Computed values

compound  space group  system  functional  remark  result
triclinic C8H8AgN3O3  P-1, no. 2  -  r2SCAN+rVV10  -  electron density of states mass 6.6 m_e; effective density of conduction states at 300 K 4.3e+20 per cm³; distance to the next conduction band 0.07 eV; hole mass 2.9 m_e; hole density of states mass 4.2 m_e; effective density of valence states at 300 K 2.1e+20 per cm³
TlGeBrF6  P1  -  DFT (r2SCAN)  -  mean Bader basin volume (Tl) 17.4 Å³; mean Bader basin volume (Ge) 5.5 Å³; mean Bader basin volume (Br) 30.6 Å³; mean Bader basin volume (F) 14.1 Å³
SrB2O2(OH)4  C2/c  -  DFT (r2SCAN)  -  formation energy -2.07 eV per atom
film of Cu2GeTe3 (010) (Imm2) on GaSb (110) (F-43m)  -  -  r2SCAN+rVV10 with HSE06 band edges  this method failed a lab check: a barrier's change between two metals on one substrate  electron barrier 0.77 eV; hole barrier -0.15 eV
tetragonal Ta5W4Mo  P4/mmm, no. 123  -  DFT-PBEsol  -  lowest optical phonon at the zone centre (negative if imaginary) 42.20 cm⁻¹
1T-hafnium diselenide  P-3m1, no. 164  -0.5% axial strain in the [0001] direction  r2SCAN+D3(BJ)  -  lowest optical phonon at the zone centre (negative if imaginary) 106.7 cm⁻¹; mean lattice thermal conductivity at 300 K 9.224 W/(m K); lattice thermal conductivity across the c axis at 300 K 12.54 W/(m K); lattice thermal conductivity along the c axis at 300 K 2.582 W/(m K); mean lattice thermal conductivity at 300 K with a single isotope of each element 9.323 W/(m K)
orthorhombic LaNiAl4  Cmcm, no. 63  -  DFT (r2SCAN)  -  colour CIELAB (L*) 80; colour CIELAB (a*) 0.00; colour CIELAB (b*) 1; colour CIELAB (C*) 1
tetragonal LaMnIn5  P4/mmm, no. 123  +1% (100) biaxial strain, out-of-plane dimension fixed  PBEsol+DMFT  -  largest lasting moment of a d shell in the paramagnet 2.986 μB; largest instantaneous moment of a d shell 3.247 μB
silicon  -  Cr-Ga pair (Cr_i–Ga_Si)  hybrid DFT (HSE06)  -  net spin moment (charge +1) 4 μB; net spin moment (charge 0) 5 μB
tetragonal Y2CoNi4Si3  P-4m2, no. 115  -2% axial strain in the [100] direction  PBEsol+DMFT  -  largest lasting moment of a d shell in the paramagnet 1.110 μB; largest instantaneous moment of a d shell 1.679 μB; mass enhancement of the quasiparticles 2.215
monoclinic Sc4IrAu2In  C2/m, no. 12  -  hybrid DFT (HSE06)  -  density of states within about 0.4 eV of the Fermi level 0.460 states/eV per atom
Bi2Te3/WSe2 vdW heterojunction  -  -  r2SCAN+rVV10 with HSE06 band edges  this method failed a lab check: barrier for holes  hole barrier from the lower sheet into the upper 0.360 eV
tetragonal Zn2SnSe4  I-4, no. 82  vacant Se site (Va_Se)  hybrid DFT (HSE06)  -  transition level above valence band (+2/+1) 0.36 eV; transition level below conduction band (+2/+1) 1.41 eV; transition level above valence band (+1/0) 0.43 eV; transition level below conduction band (+1/0) 1.34 eV
A-site-ordered perovskite YCu3Fe4O12  -  -  r2SCAN+U  -  gap slope with pressure -7.2 meV/GPa; computed gap slope with log volume 1.52 eV; computed least direct gap slope with log volume 1.68 eV; log moment slope with log volume 0.14; hydrostatic bulk modulus 211 GPa
C14 WBe2  P6_3/mmc, no. 194  -  DFT (r2SCAN)  -  states at the Fermi level 0.31 per eV per atom
monoclinic TiSnS3Se  Pm, no. 6  2D sheet, 1 layer thick  rev-vdW-DF2  -  cleavage energy 0.34 J/m²